When VMoPt4 in Pmmm is calculated with r2SCAN, the unit cell volume (Z = 1) is 88.60 Å³.
We ran PBEsol on CdZn2Ga in P4/mmm and found that its unit cell volume is 68.16 Å³ and its number of formula units Z is 1.
We ran PBEsol on HfWSi4 in P2/c and found that its unit cell volume is 174.0 Å³ and its number of atoms in the cell is 12.
When CaMg6In2 in P4/mmm is calculated with PBEsol, the unit cell volume is 221.7 Å³, the number of atoms in the cell is 9 and the volume per atom is 24.64 Å³.
When CsAg3Se2 in P-3m1 is calculated with PBEsol, the unit cell volume (6 atoms) is 193.3 Å³.
We ran r2SCAN+rVV10 on CoAl2S4 in I-4 and found that its unit cell volume is 284.2 Å³ and its number of formula units Z is 2.
When RbK3In4Pb2Sn2 in I4mm is calculated with PBEsol, the unit cell volume is 814.3 Å³, the number of atoms in the cell is 24 and the volume per atom is 33.93 Å³.
When tantalum trialuminide in I4/mmm is calculated with MACE-MPA-0 (machine-learned potential), the unit cell volume (16 atoms) is 250.0 Å³.
We ran PBEsol on Ce4Mn4SiGe3 in I4mm and found that its unit cell volume is 442.2 Å³ and its number of formula units Z is 2.
When TiNi2Cu in Fm-3m is calculated with EAM (force field), the unit cell volume (16 atoms) is 209.3 Å³ and the volume per atom is 13.08 Å³.
When Hf2ZrTi2N5 in R3m is calculated with PET-OMat-S (machine-learned potential), the unit cell volume (hexagonal axes) is 328.7 Å³, the number of atoms in the cell is 30 and the volume per atom is 10.96 Å³.
We ran SOGGA on HfPd in P2_1/m and found that its unit cell volume (Z = 2) is 71.35 Å³.
When Ta2VO6 in P-42_1m is calculated with PET-OMat-S (machine-learned potential), the unit cell volume (Z = 2) is 217.8 Å³ and the volume per atom is 12.10 Å³.
When Ba2Pd2H in Amm2 is calculated with r2SCAN, the unit cell volume is 243.9 Å³ and the number of formula units Z is 2.
We ran r2SCAN on SrCaTiNbO6 in F-43m and found that its unit cell volume is 493.2 Å³ and its number of formula units Z is 4.
We ran PBEsol on KYS2 in R-3m and found that its unit cell volume (hexagonal axes, 12 atoms) is 300.7 Å³.
When LaLiO2 in P63/mmc is calculated with HSE06, the unit cell volume (Z = 2) is 141.6 Å³.
When KIrS2 in P-3m1 is calculated with PBEsol0, the unit cell volume (Z = 1) is 78.72 Å³.
When MoSSe in P-3m1 is calculated with MACE-MPA-0+D3(BJ) (machine-learned potential), the unit cell volume is 114.1 Å³ and the number of atoms in the cell is 6.
We ran PBEsol on indium monobismuthide in Fm-3m and found that its unit cell volume (8 atoms) is 238.7 Å³.
We ran SevenNet-0 (machine-learned potential) on AgHgF5 in Immm (remark: doubtful: it relaxed to a cell whose proportions differ from the given one's by over 8%) and found that its unit cell volume is 244.6 Å³, its number of formula units Z is 2 and its volume per atom is 17.47 Å³.
When Y6Ga3O2 in I4/mmm is calculated with SevenNet-l3i5 (machine-learned potential), the unit cell volume is 506.3 Å³, the number of formula units Z is 2 and the volume per atom is 23.01 Å³.
When indium(II) selenide in Pnnm is calculated with MACE-MPA-0 (machine-learned potential), the unit cell volume (8 atoms) is 230.0 Å³ and the volume per atom is 28.75 Å³.
We ran PBEsol on wurtzite gallium(III) antimonide and found that its unit cell volume is 114.0 Å³ and its number of formula units Z is 2.